Simulation summary

compound	symmetry	method	electron DOS effective mass [m_e]	N_c at 300 K [cm^-3]	energy of the next same-spin conduction band above the lowest conduction band [eV]	m_h [m_e]	DOS effective mass m*_DOS (holes) [m_e]	hole effective density of states (Nv) at 300 K [cm^-3]
monoclinic Ni2O8Se3	#15	r2SCAN+U	4.5	2.4e+20	0.00	10	5.9	3.6e+20